{"compound": "ZnCdMg6O8", "space_group": "P4/mmm", "system": "p-type transport", "method": "HSE06 + SOC", "600 K Seebeck coefficient when doped to 1e+18 carriers per cubic centimeter [μV K⁻¹]": 571, "600 K Seebeck coefficient when doped to 1e+19 carriers per cubic centimeter [μV K⁻¹]": 372, "600 K Seebeck coefficient when doped to 1e+20 carriers per cubic centimeter [μV K⁻¹]": 175, "600 K Seebeck coefficient when doped to 1e+21 carriers per cubic centimeter [μV K⁻¹]": 41}
{"compound": "In3AgAu3Sb2", "space_group": "C2221", "method": "PBEsol", "atomic volume [A^3/atom]": 23}
{"compound": "Sr2AlGeP", "space_group": "P21/m", "system": "(010) surface, 4.2 Å film", "method": "HISS", "surface ionization potential (IP) [eV]": 2.6}
{"compound": "PtIr2RuLa6", "space_group": "R3", "method": "r2SCAN", "distance between the nearest lanthanum and ruthenium atoms [Å]": 2.84, "distance between the nearest lanthanum and iridium atoms [Å]": 2.90, "distance between the nearest lanthanum and platinum atoms [Å]": 2.98}
{"compound": "In3Ag2IrMg3", "space_group": "P-62m", "method": "r2SCAN", "PDOS(EF) of iridium 5d orbitals per eV per atom of Ir": 0.48, "PDOS(EF) of silver 4d orbitals per eV per atom of Ag": 0.042, "PDOS(EF) of indium 5s orbitals per eV per atom of In": 0.10, "PDOS(EF) of indium 5p orbitals per eV per atom of In": 0.39}
{"compound": "BiK2F5", "space_group": "Pnma", "method": "r2SCAN", "K-projected ⟨ωph⟩ [cm^-1]": 130, "Bi-projected ⟨ωph⟩ [cm^-1]": 109, "F-projected ⟨ωph⟩ [cm^-1]": 224}
{"compound": "SrGa2O4", "space_group": "P21/m", "method": "HSE06", "calculated Eg [eV]": 5.0, "experiment": "SrGa2O4 (phase not stated): optical gap 4.7 eV (optical absorption)"}
{"compound": "Cu2La2O2TeS", "space_group": "P4mm", "system": "Zr_La defect, Wyck. 1b, frac. coords. 0.5 0.5 0.27", "method": "DD-RSH-CAM", "E(0/1+) - E_VBM [eV]": 1.91, "E_CBM - E(0/1+) [eV]": 0.68}